First-principles data

According to r2SCAN+rVV10 with HSE06 band edges, Hg vacancy in HgIn4As4Se (R3m) (in the growth that favours it most) has a formation energy in the +2 charge state with the Fermi level at the valence band maximum of 2.25 eV, a formation energy in the 0 charge state with the Fermi level at the valence band maximum of 2.16 eV, a formation energy in the -1 charge state with the Fermi level at the valence band maximum of 2.19 eV and a formation energy in the -2 charge state with the Fermi level at the valence band maximum of 2.31 eV.
At the r2SCAN+rVV10 with HSE06 band edges level, the P self-interstitial in Sr₂CaP₂ (Ibam, No. 72) (in the growth that favours it most) (remark: further charges may be stable) shows a formation energy in the +3 charge state with the Fermi level at the valence band maximum of 1.87 eV, a formation energy in the +2 charge state with the Fermi level at the valence band maximum of 1.47 eV, a formation energy in the +1 charge state with the Fermi level at the valence band maximum of 1.46 eV, a formation energy in the -1 charge state with the Fermi level at the valence band maximum of 2.75 eV, a formation energy in the -2 charge state with the Fermi level at the valence band maximum of 4.97 eV and a formation energy in the -3 charge state with the Fermi level at the valence band maximum of 7.64 eV.
According to r2SCAN+rVV10 with HSE06 band edges, F on Se's site in RbBSe3 (P21/c) (site 4e at 0.04 0.69 0.86, in the growth that favours it most) has a formation energy in the +1 charge state with the Fermi level at the valence band maximum of 0.65 eV, a formation energy in the 0 charge state with the Fermi level at the valence band maximum of 1.56 eV and a formation energy in the -1 charge state with the Fermi level at the valence band maximum of 2.48 eV.
According to r2SCAN+rVV10 with HSE06 band edges, Fe on Al's site in Al4SnSe7 (Pc) (site 2a at 0.5 0.07 0.0, in the growth that favours it most) (remark: further charges may be stable) has a formation energy in the 0 charge state with the Fermi level at the valence band maximum of 0.57 eV, a formation energy in the -1 charge state with the Fermi level at the valence band maximum of 1.95 eV, a formation energy in the -2 charge state with the Fermi level at the valence band maximum of 4.76 eV and a formation energy in the -3 charge state with the Fermi level at the valence band maximum of 8.14 eV.
According to r2SCAN with HSE06 band edges, a Ba dopant on a Sr site in orthorhombic distrontium silicide (Pnma, No. 62) (site 4c at 0.02 0.25 0.17, in the growth that favours it most) has a formation energy in the 0 charge state with the Fermi level at the valence band maximum of 0.10 eV.
According to r2SCAN with HSE06 band edges, an O-site vacancy in Y₃AlO₆ (Cmc2₁, No. 36) (site 8b at 0.16 0.02 0.27, in the growth that favours it most) has a formation energy in the -4 charge state with the Fermi level at the valence band maximum of 25.49 eV.
At the r2SCAN with HSE06 band edges level, Cr on Ag's site in Ag10Si3S11 (P-1) (site 2i at 0.01 0.27 0.31, in the growth that favours it most) shows a formation energy in the +2 charge state with the Fermi level at the valence band maximum of 0.25 eV, a formation energy in the +1 charge state with the Fermi level at the valence band maximum of 0.53 eV and a formation energy in the 0 charge state with the Fermi level at the valence band maximum of 1.78 eV.
At the r2SCAN+rVV10 with HSE06 band edges level, interstitial H in Ba3InSe4Br (I4/mcm) (in the growth that favours it most) shows a formation energy in the +1 charge state with the Fermi level at the valence band maximum of 0.03 eV, a formation energy in the 0 charge state with the Fermi level at the valence band maximum of 2.67 eV and a formation energy in the -1 charge state with the Fermi level at the valence band maximum of 3.96 eV.